Task: estimate the r2SCAN+rVV10 result for LaH2I3 [C2/m].
Answer: ΔE_hull 93 meV/atom, cohesive energy per atom 3.30 eV atom⁻¹, crystal density 3.94 g/cm3 and ΔHf (incl. SOC) -1.080 eV atom⁻¹

Q: What does r2SCAN+U and HSE06 give for KNiCl3 [P63cm]?
A: The (e31,f²/ε)_max is 0.01 GPa.

Task: estimate the r2SCAN+U result for Cs1 F6 Mn1 Pu1 [P312].
Answer: ΔE_hull 126 meV/atom, crystal density 4.60 g/cm3 and ΔHf (incl. SOC) -3.410 eV atom⁻¹

Q: What does HSE06 give for Ca1 Hf7 O15 [P1]?
A: The computed E_gap is 5.8 eV.

Task: estimate the r2SCAN result for Cr4 Ru1 [I4/m] (biaxially strained by +1% in the (001) plane).
Answer: lowest ω_opt(Γ) (< 0 if imaginary) 169.2 cm-1

Task: estimate the r2SCAN result for CaIn [Pm-3m].
Answer: imaginary part of the interband dielectric function at 0.5 eV 1.6, imaginary part of the interband dielectric function at 0.75 eV 8.9, imaginary part of the interband dielectric function at 1 eV 12, imaginary part of the interband dielectric function at 1.25 eV 16, imaginary part of the interband dielectric function at 1.5 eV 20 and imaginary part of the interband dielectric function at 2 eV 10

Task: estimate the r2SCAN+rVV10 result for Br1 I2 Li2 Rb1 [Pnma].
Answer: E_form -1.6 eV atom⁻¹

Task: estimate the r2SCAN+rVV10 result for Ir2 Sb3 Sr3 [Cmcm].
Answer: shortest Ir–Sb bond length 2.63 angstrom, shortest Sr–Sb bond length 3.26 angstrom and shortest Sr–Ir bond length 3.32 angstrom

Task: estimate the r2SCAN result for Cr1 Ti1 W6 [P4/mmm] (remark: metallic, and in good metals electrons carry most of the heat).
Answer: Pugh's ratio B/G 2.27, longitudinal sound velocity 5.25 km s⁻¹, shear sound velocity 2.77 km s⁻¹, average sound speed v_avg 3.09 km s⁻¹, Debye temperature TD 371 K and theoretical minimum κL 0.97 W/(m·K)

Task: estimate the HSE06 result for Na2 O2 Pt1 [P-3m1] (remark: doubtful: it includes the strain energy of another functional's geometry).
Answer: E_form -0.5 eV atom⁻¹

Q: What does PBEsol give for Cd1 Ni4 Y1 [F-43m] (biaxially strained by -0.5% in the (001) plane)?
A: The volume is 14 A^3/atom.

Q: What does r2SCAN give for NbVPd [P-1]?
A: The imaginary part of the interband dielectric function at 3 eV is 20 and the imaginary part of the interband dielectric function at 5 eV is 10.

Task: estimate the r2SCAN with spin–orbit coupling result for holes in C4H18Cl6Hg3N2O2S2 [P-1] (remark: The holes are so heavy that they may hop rather than move in bands, which the calculation assumes).
Answer: 300 K Seebeck coefficient when doped to 1e+18 carriers per cubic centimeter 708 uV/K, 300 K Seebeck coefficient when doped to 1e+19 carriers per cubic centimeter 510 uV/K, 300 K Seebeck coefficient when doped to 1e+20 carriers per cubic centimeter 312 uV/K and 300 K Seebeck coefficient when doped to 1e+21 carriers per cubic centimeter 110 uV/K

Task: estimate the r2SCAN result for Sc2NiAu [P4/mmm].
Answer: modulus of the nickel nuclear quadrupole coupling e²Qq/h 2.42 MHz and highest zero-field quadrupole resonance frequency of the Ni nuclei 1.21 MHz

Task: estimate the HSE06 result for MgCrCo2B4 [Pmmm].
Answer: volume 9 A^3/atom

Task: estimate the r2SCAN with HSE06 band edges result for a Ge_B center in zinc-blende boron phosphide (remark: further charges may be stable).
Answer: trap level Et − Ev (+/0) 1.91 eV and trap depth Ec − Et (+/0) 0.05 eV